Simulation summary

KICl2 [C2/c], neutral I vacancy, 32-atom cell, from the pure elements / MACE-MPA-0+D3(BJ) (machine-learned potential) / formation energy 1.17 eV
Mg5AgIn6 [Immm] / r2SCAN / shear modulus 16.5 GPa / Young's modulus 44.6 GPa / Poisson ratio 0.35 / density 5.72 g/cm³ / hydrostatic bulk modulus 50.7 GPa / universal anisotropy index 1.2
cubic Zn₆NiPtBa₂ [#225] / AM05 (remark: doubtful: it includes the strain energy of another functional's geometry) / formation energy -0.27 eV/atom
Rb3PrAc2S6 [C2/m] / r²SCAN+rVV10 / mean Bader basin volume (Rb) 28.8 Å³ / mean Bader basin volume (Pr) 20.6 Å³ / mean Bader basin volume (Ac) 25.1 Å³ / mean Bader basin volume (S) 36.8 Å³
m-HfO₂, magnesium–silicon defect pair (Mg_Hf–Si_Hf) / HSE06 (remark: the host may rearrange around Mg_Hf–Si_Hf(+1); a lower state of Mg_Hf–Si_Hf(+1) may be missing) / net spin moment (charge +1) 1 μB
Y2Ni2Si [C2/c] / r2SCAN / shear modulus 38.3 GPa / Young's modulus 102 GPa / Poisson ratio 0.34 / density 6.05 g/cm³ / hydrostatic bulk modulus 104 GPa / universal anisotropy index 0.46
trigonal CaCsSbBr₆ [#149] / PBEsol / volume 41.2 Å³/atom
rhombohedral Au₃SbS₃ [#161] / r2SCAN / volume 22.9 Å³/atom